Simulation summary

Task: estimate the r2SCAN+rVV10 result for NbCuK$_{2}$Se$_{4}$ (No. 70) (temperature: 300 K).
Answer: lattice thermal conductivity 0.68 W/(m K), isotopically pure lattice thermal conductivity 0.68 W/(m K), lattice thermal conductivity in 100 nm grains 0.60 W/(m K), lattice thermal diffusivity 0.49 mm²/s, isochoric heat capacity 1.39 MJ/(m³ K) and heat capacity weighted anharmonic linewidth percent of frequency 5.5

Task: estimate the DFT (r2SCAN) result for GaMg$_{2}$PN$_{4}$ (No. 31) (temperature: 600 K).
Answer: lattice thermal conductivity (a) 20 W/(m K), lattice thermal conductivity (b) 14 W/(m K) and lattice thermal conductivity (c) 21 W/(m K)

Task: estimate the r2SCAN+rVV10 result for CuLaBaSe$_{3}$ (No. 62) (temperature: 300 K).
Answer: lattice thermal conductivity (a) 1.2 W/(m K), lattice thermal conductivity (b) 2.2 W/(m K) and lattice thermal conductivity (c) 1.0 W/(m K)

Q: What does r2SCAN+U+rVV10 give for MnPbCaCl$_{6}$ (No. 163) (temperature: 300 K)?
A: The lattice thermal conductivity (a) is 0.88 W/(m K), the lattice thermal conductivity (b) is 0.88 W/(m K) and the lattice thermal conductivity (c) is 0.86 W/(m K).

Task: estimate the DFT (r2SCAN) result for MgSrSi (No. 62) (temperature: 300 K).
Answer: lattice thermal conductivity 3.7 W/(m K), isotopically pure lattice thermal conductivity 3.7 W/(m K), lattice thermal conductivity in 100 nm grains 2.4 W/(m K), lattice thermal diffusivity 2.4 mm²/s, isochoric heat capacity 1.52 MJ/(m³ K) and heat capacity weighted anharmonic linewidth percent of frequency 1.6

Task: estimate the DFT (r2SCAN) result for calcite-type InBO$_{3}$ (temperature: 600 K).
Answer: lattice thermal conductivity 7.7 W/(m K), isotopically pure lattice thermal conductivity 7.9 W/(m K), lattice thermal conductivity in 100 nm grains 5.6 W/(m K), lattice thermal diffusivity 2.3 mm²/s, isochoric heat capacity 3.35 MJ/(m³ K) and heat capacity weighted anharmonic linewidth percent of frequency 2.3

Task: estimate the DFT (r2SCAN) result for KPrPdO3 (C2/m) (at 300 K).
Answer: lattice thermal conductivity 4.3 W/(m K), isotopically pure lattice thermal conductivity 4.3 W/(m K), lattice thermal conductivity in 100 nm grains 2.9 W/(m K), lattice thermal diffusivity 1.9 mm²/s, isochoric heat capacity 2.23 MJ/(m³ K) and heat capacity weighted anharmonic linewidth percent of frequency 3.8

Q: What does DFT (r2SCAN) give for Be$_{2}$ZnSe$_{3}$ (No. 9) (temperature: 300 K)?
A: The lattice thermal conductivity (a) is 20 W/(m K), the lattice thermal conductivity (b) is 18 W/(m K) and the lattice thermal conductivity (c) is 20 W/(m K).

Task: estimate the DFT (r2SCAN) result for SnMg$_{2}$F$_{6}$ (No. 162) (temperature: 300 K).
Answer: lattice thermal conductivity (a) 2.5 W/(m K), lattice thermal conductivity (b) 2.5 W/(m K) and lattice thermal conductivity (c) 1.9 W/(m K)

Q: What does DFT (r2SCAN) give for ThPr$_{2}$S$_{5}$ (No. 62) (temperature: 600 K)?
A: The lattice thermal conductivity is 1.3 W/(m K), the isotopically pure lattice thermal conductivity is 1.3 W/(m K), the lattice thermal conductivity in 100 nm grains is 1.1 W/(m K), the lattice thermal diffusivity is 0.78 mm²/s, the isochoric heat capacity is 1.69 MJ/(m³ K) and the heat capacity weighted anharmonic linewidth percent of frequency is 4.8.

Q: What does DFT (r2SCAN) give for Ca$_{4}$SiN$_{4}$ (No. 14) (temperature: 600 K)?
A: The lattice thermal conductivity (a) is 2.4 W/(m K), the lattice thermal conductivity (b) is 1.9 W/(m K) and the lattice thermal conductivity (c) is 1.8 W/(m K).

Task: estimate the DFT (r2SCAN) result for B$_{2}$O$_{3}$-II (temperature: 300 K).
Answer: lattice thermal conductivity (a) 120 W/(m K), lattice thermal conductivity (b) 100 W/(m K) and lattice thermal conductivity (c) 120 W/(m K)
When B2O3 (amorphous) is measured, the thermal conductivity is 0.58 W/(m K) (300 K).

Q: What does DFT (r2SCAN) give for Y$_{6}$Ca$_{2}$BaO$_{12}$ (No. 174) (temperature: 600 K)?
A: The lattice thermal conductivity is 2.0 W/(m K), the isotopically pure lattice thermal conductivity is 2.0 W/(m K), the lattice thermal conductivity in 100 nm grains is 1.8 W/(m K), the lattice thermal diffusivity is 0.74 mm²/s, the isochoric heat capacity is 2.72 MJ/(m³ K) and the heat capacity weighted anharmonic linewidth percent of frequency is 6.9.

Task: estimate the r2SCAN+U result for GaFeAg$_{2}$O$_{4}$ (No. 164) (temperature: 300 K).
Answer: lattice thermal conductivity 22 W/(m K), isotopically pure lattice thermal conductivity 22 W/(m K), lattice thermal conductivity in 100 nm grains 13 W/(m K), lattice thermal diffusivity 8.0 mm²/s, isochoric heat capacity 2.72 MJ/(m³ K) and heat capacity weighted anharmonic linewidth percent of frequency 1.6

Q: What does DFT (r2SCAN) give for Sn$_{2}$CaO$_{5}$ (No. 2) (temperature: 300 K)?
A: The lattice thermal conductivity (a) is 4.1 W/(m K), the lattice thermal conductivity (b) is 3.1 W/(m K) and the lattice thermal conductivity (c) is 3.5 W/(m K).

Task: estimate the r2SCAN+rVV10 result for Bi$_{2}$CaBa$_{2}$ (No. 36) (temperature: 600 K).
Answer: lattice thermal conductivity (a) 0.64 W/(m K), lattice thermal conductivity (b) 0.46 W/(m K) and lattice thermal conductivity (c) 0.51 W/(m K)

Task: estimate the DFT (r2SCAN) result for Ru$_{2}$Yb$_{2}$O$_{7}$ pyrochlore (temperature: 300 K).
Answer: lattice thermal conductivity 4.5 W/(m K), isotopically pure lattice thermal conductivity 4.5 W/(m K), lattice thermal conductivity in 100 nm grains 2.7 W/(m K), lattice thermal diffusivity 1.6 mm²/s, isochoric heat capacity 2.79 MJ/(m³ K) and heat capacity weighted anharmonic linewidth percent of frequency 2.9

Task: estimate the DFT (r2SCAN) result for Rb4Mg3H10 (Cmce) (at 300 K).
Answer: lattice thermal conductivity 1.7 W/(m K), isotopically pure lattice thermal conductivity 1.8 W/(m K), lattice thermal conductivity in 100 nm grains 1.3 W/(m K), lattice thermal diffusivity 1.2 mm²/s, isochoric heat capacity 1.48 MJ/(m³ K) and heat capacity weighted anharmonic linewidth percent of frequency 3.8

Q: What does r2SCAN+rVV10 give for alpha-PbO (No. 129) (temperature: 300 K)?
A: The lattice thermal conductivity (a) is 10 W/(m K), the lattice thermal conductivity (b) is 10 W/(m K) and the lattice thermal conductivity (c) is 1.9 W/(m K).
As measured, PbO (phase not stated) has a thermal conductivity of 2.77 W/(m K) (ceramic, 311 K, bulk density 7.98 g/cm3, not fully dense) and a thermal conductivity of 2.77 W/(m K) (ceramic, 311 K, not fully dense, bulk density 7.98 g/cm3, high vacuum apparatus).

Q: What does DFT (r2SCAN) give for ZrTeO$_{5}$ (No. 15) (temperature: 600 K)?
A: The lattice thermal conductivity is 7.1 W/(m K), the isotopically pure lattice thermal conductivity is 7.2 W/(m K), the lattice thermal conductivity in 100 nm grains is 5.7 W/(m K), the lattice thermal diffusivity is 2.4 mm²/s, the isochoric heat capacity is 2.98 MJ/(m³ K) and the heat capacity weighted anharmonic linewidth percent of frequency is 3.4.

Task: estimate the DFT (r2SCAN) result for Cu$_{3}$In$_{2}$P$_{4}$O$_{16}$ (No. 14) (temperature: 600 K).
Answer: lattice thermal conductivity (a) 2.1 W/(m K), lattice thermal conductivity (b) 2.6 W/(m K) and lattice thermal conductivity (c) 2.2 W/(m K)

Task: estimate the r2SCAN+rVV10 result for BiSr$_{4}$AsO (No. 107) (temperature: 300 K).
Answer: lattice thermal conductivity 1.9 W/(m K), isotopically pure lattice thermal conductivity 1.9 W/(m K), lattice thermal conductivity in 100 nm grains 1.4 W/(m K), lattice thermal diffusivity 1.4 mm²/s, isochoric heat capacity 1.34 MJ/(m³ K) and heat capacity weighted anharmonic linewidth percent of frequency 2.9

Q: What does r2SCAN+rVV10 give for Ga$_{2}$Sr$_{3}$Sb$_{4}$ (No. 15) (temperature: 300 K)?
A: The lattice thermal conductivity (a) is 1.3 W/(m K), the lattice thermal conductivity (b) is 1.4 W/(m K) and the lattice thermal conductivity (c) is 1.1 W/(m K).

Task: estimate the r2SCAN+U result for MnCaSbO$_{6}$ (No. 163) (temperature: 600 K) (remark: metallic, and in good metals electrons carry most of the heat; the lattice part leaves out scattering by electrons, so may be too high).
Answer: lattice thermal conductivity 2.4 W/(m K), isotopically pure lattice thermal conductivity 2.4 W/(m K), lattice thermal conductivity in 100 nm grains 2.1 W/(m K), lattice thermal diffusivity 0.80 mm²/s, isochoric heat capacity 3.07 MJ/(m³ K) and heat capacity weighted anharmonic linewidth percent of frequency 3.9